DFT results

Within rev-vdW-DF2, VPt2Se3Te3 (Cm, monoclinic) is found to have a conventional cell volume (Z = 2) of 422.0 Å³.
CaOs2Al3 (P4/mmm) was studied in PBEsol, where its volume of the unit cell equals 98.00 Å³ and its number of formula units Z equals 1.
Within PBEsol, NbCo2NiSi5 (P3m1, trigonal) is found to have a conventional cell volume (Z = 1) of 120.4 Å³.
Within GFN1-xTB (tight binding), In2GaN3 (P3m1, trigonal) is found to have a unit cell volume (Z = 2) of 188.8 Å³ and a volume per atom of 15.73 Å³.
HgHI (P4/nmm, tetragonal) was studied in r2SCAN+D4, where its cell volume V (Z = 2) equals 190.2 Å³.
Within HSE12s, Sc3CoAl3Ga2 (P-62m, hexagonal) is found to have a unit-cell volume (Z = 1) of 153.4 Å³.
Within r2SCAN, Rb2K3RuO6 (C2/m, monoclinic) is found to have a volume of the unit cell (Z = 2) of 422.6 Å³.
Within PET-OMAD-S (machine-learned potential), TaNbC2 (Pmmn, orthorhombic) is found to have a volume of the unit cell of 87.92 Å³, a number of formula units Z of 2 and a volume per atom of 10.99 Å³.
SiGe (I-4m2, tetragonal) was studied in PBE, where its unit cell volume equals 69.00 Å³ and its number of formula units Z equals 2.
Within HISS, LiMgPdSn-type CrFeCoGe (remark: doubtful) is found to have a volume of the unit cell of 214.9 Å³, a number of atoms in the cell of 16 and a volume per atom of 13.43 Å³.
C4H4TlI3N2 (P-1, triclinic) was studied in rVV10, where its unit cell volume (28 atoms) equals 565.3 Å³ and its volume per atom equals 20.19 Å³.
WMo3S3Se5 (P3m1, trigonal) was studied in PBE+D3(BJ), where its cell volume V equals 225.0 Å³ and its number of formula units Z equals 1.
InGaAl4N3P3 (Cm) was studied in r2SCAN, where its unit-cell volume (24 atoms) equals 379.2 Å³.
Within WC, CsNa2CuO2 (I4/mmm, tetragonal) is found to have a cell volume V of 209.5 Å³ and a number of atoms in the cell of 12.
Within r2SCAN, TlBa2VO6 (Fm-3m) is found to have a volume of the unit cell of 558.8 Å³ and a number of formula units Z of 4.
Within r2SCAN, Cs2(BF4)Cl (I4/mcm, tetragonal) is found to have a unit cell volume of 834.2 Å³ and a number of formula units Z of 4.
CaZnCu4 (P-6m2, hexagonal) was studied in MACE-MPA-0 (machine-learned potential), where its conventional cell volume (Z = 1) equals 94.61 Å³.
Within r2SCAN, Al5N4 (P3m1) is found to have a unit cell volume (Z = 8) of 806.4 Å³ and a volume per atom of 11.20 Å³.
CaPbHg6Cl18 (C2, monoclinic) was studied in HSE06+D3, where its volume of the conventional unit cell equals 1449 Å³ and its number of formula units Z equals 2.
Ho2Hf2O7 (Fd-3m, cubic) was studied in r2SCAN, where its cell volume (Z = 8) equals 1128 Å³.
Within r2SCAN, B3P2Sb (P-4m2) is found to have a unit cell volume (12 atoms) of 163.7 Å³.
Within r2SCAN+rVV10, NbOClF (C2, monoclinic) is found to have a unit cell volume (16 atoms) of 273.9 Å³.
Cd4Hg2SSe5 (P3m1, trigonal) was studied in PET-OMat-S (machine-learned potential), where its cell volume equals 354.9 Å³ and its number of atoms in the cell equals 12.
Cs2MgSnS4 (I-42m) was studied in r2SCAN, where its unit-cell volume (16 atoms) equals 483.8 Å³.
Within r2SCAN, Ag3Se2 (P-421m, tetragonal) is found to have a cell volume V of 230.4 Å³ and a number of atoms in the cell of 10.
Within r2SCAN, NaAg3HfS4 (P-43m) is found to have a cell volume V (Z = 1) of 228.1 Å³.
FeCo3Pt2 (P2/c, monoclinic) was studied in r2SCAN, where its unit-cell volume equals 152.4 Å³, its number of atoms in the cell equals 12 and its volume per atom equals 12.70 Å³.
Within PBE+D3(BJ), rock-salt CuCl is found to have a volume of the unit cell (Z = 4) of 128.5 Å³.
Sr2SeSO6 (Pm, monoclinic) was studied in MACE-MPA-0 (machine-learned potential), where its volume of the conventional unit cell equals 155.2 Å³ and its number of formula units Z equals 1.
Hf3ZrB4 (Cm, monoclinic) was studied in PBEsol, where its unit-cell volume (16 atoms) equals 204.8 Å³ and its volume per atom equals 12.80 Å³.
Within PBEsol, Pd7AlGe2 (I4/mmm, tetragonal) is found to have a unit cell volume (20 atoms) of 306.7 Å³ and a volume per atom of 15.33 Å³.
BaAg2Pd (Cmcm, orthorhombic) was studied in PET-OMAD-S (machine-learned potential), where its unit cell volume (Z = 4) equals 386.1 Å³ and its volume per atom equals 24.13 Å³.